{"compound": "2H-BaNiO3", "space_group": "P63/mmc", "method": "derived from the RPA on the volume (on r²SCAN's orbitals)", "density (RPA) [g/cc]": 6.13}